formula	space group	functional	remark	formation energy [eV per atom]
orthorhombic Ag3AuS2	No. 72	MS1	doubtful: it includes the strain energy of another functional's geometry	0.01